{"formula": "LiCa3Ag2P3", "sg": "Amm2", "xc": "DFT (r2SCAN)", "total spin moment [μB per formula unit]": 0.00}
{"formula": "ZrTi2Ge", "sg": "Cmcm", "xc": "DFT (r2SCAN)", "total spin moment [μB per formula unit]": 0.00}
{"formula": "Ti2InN", "sg": "P6_3/mmc", "xc": "DFT (r2SCAN)", "total spin moment [μB per formula unit]": 0.00}
{"formula": "FePt2Cd", "sg": "P4/mmm", "xc": "hybrid DFT (HSE06)", "remark": "other calculations of this phase find no net moment", "total spin moment [μB per formula unit]": 4.1}